Calculated properties

crystal & space group & system & functional & remark & result \\
\hline
FrYCdS3 & Cmcm & - & r2SCAN+rVV10 & - & Vzz(Fr) 17.4 ×10²¹ V/m²; EFG asymmetry (Fr) 0.14; Vzz(Y) 4.15 ×10²¹ V/m²; EFG asymmetry (Y) 0.72; Vzz(Cd) -8.93 ×10²¹ V/m²; EFG asymmetry (Cd) 0.15 \\
GdLaSi3Zn6 & P-6 & - & DFT-r2SCAN & - & absolute value of the nuclear quadrupole coupling constant of gadolinium 107 MHz; position of the highest-frequency peak in the gadolinium NQR spectrum 53.7 MHz; Vzz(Si) 1.09 ×10²¹ V/m²; EFG asymmetry (Si) 0.44 \\
Mn8NbRu3 & P3m1 & - & DFT-HSE06 & - & density of states N(E) averaged over approximately EF ± 0.4 eV 0.725 states/eV per atom \\
Hf5Fe4Zn & P4/mmm & - & DFT-r2SCAN & - & free-carrier plasma frequency 3.38 eV; r.m.s. Fermi speed 3.92 ×10⁵ m/s; bulk resistivity × electron mean free path 18.0 ×10⁻¹⁶ Ω m²; minimum plasma energy ħω_p 1.84 eV; largest principal plasma frequency 3.93 eV; ρλ product along the best axis 13.6 ×10⁻¹⁶ Ω m² \\
Pd2Te & Pnma & - & Eliashberg theory (on r2SCAN's linear response, with PBEsol's spin-orbit correction) & - & linear specific heat coefficient γel (r2SCAN, incl. any SOC correction) 5.18 mJ/(mol K²); Tc (anisotropic Eliashberg, r2SCAN, any SOC correction included) 0.8 K; λe-ph 0.54; Tc (isotropic Migdal–Eliashberg) 0.7 K; defect-free London length λL calculated with r2SCAN, including the spin-orbit correction if any 67 nm; ξ0 (clean limit, r2SCAN + any SOC correction) 536 nm \\
Ir2TaZn & Pmmm & - & DFT-r2SCAN & - & Vzz(Ta) 8.31 ×10²¹ V/m²; absolute value of the nuclear quadrupole coupling constant of tantalum 637 MHz; position of the highest-frequency peak in the tantalum NQR spectrum 136 MHz; Vzz(Zn) 1.94 ×10²¹ V/m²; EFG asymmetry (Zn) 0.18 \\
Cs2NaVClF5 & I4mm & spins ferromagnetic & HSEsol & - & highest spin moment of any atom 1.863 Bohr magnetons \\
Ge2Sr & P6_3mc & - & DFT-r2SCAN & - & solar absorptivity of the opaque material 57 %; visible light transmittance of a 10 nm film 25 %; energy width ΔE of the hyperbolic window 0.00 eV; average imaginary part of the interband relative permittivity (800–2500 nm) 3.8 \\
hydrogen in an interstitial site at the interface of a CoSi2(111) film on Si(111) with type-A orientation & - & at a coverage of 1.95 × 10¹⁴ atoms cm⁻² & DFT-HSE06 & an idealized interface; the same calculation in r2SCAN failed its lab check & electron Schottky barrier height shift, doped minus undoped 0.06 eV \\
AgCuO2 & P2_1/c & - & DFT-r2SCAN & - & stiffness coefficient c44 30.8 GPa; stiffness coefficient c55 46.7 GPa; stiffness coefficient c66 45.0 GPa; stiffness coefficient c15 28.1 GPa; stiffness coefficient c25 8.5 GPa; stiffness coefficient c35 -37.0 GPa \\
C14H11LiO4 & P-1 & oxygen vacancy, 2i site at (0.34, 0.66, 1.0), in equilibrium with the host's decomposition products & r2SCAN+rVV10 with HSE06 band edges & further charges may be stable & E_form at the VBM (q = 0) 0.66 eV \\
Ge2Y2Zn & C2/m & - & DFT-r2SCAN & - & shear modulus 52.7 GPa; modulus of elasticity in tension 130 GPa; Poisson ratio (ν) 0.24; volumetric mass density 6.15 g/cc; bulk modulus under hydrostatic loading 82.2 GPa; universal anisotropy index A^U 0.19 \\
Cd2MgO3 & P-3m1 & (01-11) surface & DFT-r2SCAN & - & surface energy γ 1.02 J m-2 \\
AuCl6GaRb2 & P1 & - & r2SCAN+rVV10 & - & Vzz(Ga) 3.44 ×10²¹ V/m²; EFG asymmetry (Ga) 0.17; absolute value of the nuclear quadrupole coupling constant of gallium 14.2 MHz; position of the highest-frequency peak in the gallium NQR spectrum 7.15 MHz \\
K2PtF8 & C2/m & - & DFT-r2SCAN & - & potassium 3p occupation number per atom 6.0; occupied K 3p band center relative to the valence band maximum -9.78 eV; platinum 5d occupation number per atom 7.0; occupied Pt 5d band center relative to the valence band maximum -4.39 eV; fluorine 2p occupation number per atom 5.5; occupied F 2p band center relative to the valence band maximum -2.54 eV \\
Ag2HfO6Te & R3 & - & r2SCAN with spin–orbit coupling & The undoped crystal's own electrons and holes change the coefficient by 10 μV/K or more up to 10¹⁹ per cm³ at 900 K, and the second set's often at heavier doping and lower temperature too. Those values, of which some even have their sign reversed, hang on the gap, and on giving electrons and holes the same relaxation time. r2SCAN usually makes a gap too narrow. HSE06 gives these bands a gap of 2.31 eV & undoped conductivity σ along lattice vector a divided by scattering time τ at 900 K 0.019 ×10¹⁸ per Ω m s; σc/τ (undoped, 900 K) 0.016 ×10¹⁸ per Ω m s \\